Computed values

According to r²SCAN, cubic TaW7 (space group Pm-3, no. 200) has a unit cell volume of 131.2 Å³, a number of formula units Z of 1 and a volume per atom of 16.40 Å³.

At the GGA-PBEsol level, tetragonal TiW (space group P4/mmm, no. 123) shows a unit cell volume (2 atoms) of 31.96 Å³.

According to r2SCAN+rVV10, SnIn4Se7 (space group P-3m1) has a unit cell volume of 308.8 Å³, a number of formula units Z of 1 and a volume per atom of 25.73 Å³.

At the GGA-PBE level, orthorhombic Fe2La3NiZn (space group Amm2, no. 38) shows a unit cell volume of 607.9 Å³ and a number of atoms in the cell of 28.

According to r²SCAN, orthorhombic Rh2Sc7Te2 (space group Imm2, no. 44) has a unit cell volume (22 atoms) of 484.9 Å³ and a volume per atom of 22.04 Å³.

At the r²SCAN level, PrIr2Si2 (space group I4/mmm) shows a unit cell volume (10 atoms) of 172.6 Å³.

At the rev-vdW-DF2 level, tetragonal AgAlO2 (space group I-42d, no. 122) shows a unit cell volume of 204.6 Å³ and a number of formula units Z of 4.

At the SevenNet-l3i5+D3(BJ) (machine-learned potential) level, trigonal BeSe (space group P-3m1, no. 164) shows a unit cell volume of 73.08 Å³ and a number of atoms in the cell of 4.

According to BEEF-vdW, rhombohedral CS14 (space group R-3m, no. 166) has a unit cell volume (hexagonal axes, Z = 3) of 1384 Å³.

According to SevenNet-0 (machine-learned potential), V2CuPd5 (space group I4/mmm) has a unit cell volume (Z = 2) of 232.4 Å³ and a volume per atom of 14.52 Å³.

According to EAM (force field), tetragonal Au5Co3 (space group P4mm, no. 99) has a unit cell volume (8 atoms) of 117.9 Å³ and a volume per atom of 14.74 Å³.

According to r²SCAN, monoclinic GeHgLi2S2Se2 (space group C2, no. 5) has a unit cell volume (Z = 2) of 365.9 Å³.

At the BEEF-vdW level, monoclinic O4Os (space group C2/c, no. 15) shows a unit cell volume of 374.2 Å³, a number of atoms in the cell of 20 and a volume per atom of 18.71 Å³.

At the r²SCAN level, orthorhombic CaCu2NiZn2 (space group Amm2, no. 38) shows a unit cell volume of 182.9 Å³ and a number of atoms in the cell of 12.

At the DFT-LDA level, rhombohedral AsGa4NP2 (space group R3m, no. 160) shows a unit cell volume (hexagonal axes, 24 atoms) of 434.9 Å³ and a volume per atom of 18.12 Å³.

At the GGA-PBE level, monoclinic O4PbSi (space group P21, no. 4) shows a unit cell volume (12 atoms) of 197.8 Å³.